Simulation summary

1. CuHg2AlTe4 [Pmn21]: r2SCAN+SOC (remark: The undoped crystal's own electrons and holes change the coefficient by 10 μV/K or more up to 10¹⁸ per cm³ at 600 K and up to 10¹⁹ at 900 K, and the second set's often at heavier doping and lower temperature too. Those values, of which some even have their sign reversed, hang on the gap, and on giving electrons and holes the same relaxation time. r2SCAN usually makes a gap too narrow. HSE06 gives these bands a gap of 0.80 eV) intrinsic electron or hole concentration at 300 K 1.6e+15 per cm³, intrinsic electron or hole concentration at 600 K 1.9e+17 per cm³, intrinsic electron or hole concentration at 900 K 1.4e+18 per cm³
2. stannite-type ZnCu2GeSe4: r2SCAN+SOC (remark: The undoped crystal's own electrons and holes change the coefficient by 10 μV/K or more up to 10¹⁹ per cm³ at 300 K, up to 10²⁰ at 600 K and up to 10²⁰ at 900 K, and the second set's often at heavier doping and lower temperature too. Those values, of which some even have their sign reversed, hang on the gap, and on giving electrons and holes the same relaxation time. r2SCAN usually makes a gap too narrow. HSE06 gives these bands a gap of 0.73 eV) intrinsic electron or hole concentration at 300 K 4.7e+17 per cm³, intrinsic electron or hole concentration at 600 K 4.7e+18 per cm³, intrinsic electron or hole concentration at 900 K 2e+19 per cm³
3. Pd2Y3Si3 [Cmcm]: HSE06+SOC intrinsic electron or hole concentration at 300 K 3.5e+21 per cm³, intrinsic electron or hole concentration at 600 K 3.5e+21 per cm³, intrinsic electron or hole concentration at 900 K 3.5e+21 per cm³
4. PrLi3Sb2 [P-3m1]: r2SCAN+SOC (remark: The undoped crystal's own electrons and holes change the coefficient by 10 μV/K or more up to 10¹⁹ per cm³ at 300 K, up to 10²⁰ at 600 K and up to 10²⁰ at 900 K, and the second set's often at heavier doping and lower temperature too. Those values, of which some even have their sign reversed, hang on the overlap, and on giving electrons and holes the same relaxation time. r2SCAN can close a real gap. In the DFT code and without spin-orbit coupling, HSE06 gives these bands a gap of 0.07 eV) intrinsic electron or hole concentration at 300 K 3.2e+19 per cm³, intrinsic electron or hole concentration at 600 K 5.3e+19 per cm³, intrinsic electron or hole concentration at 900 K 8.5e+19 per cm³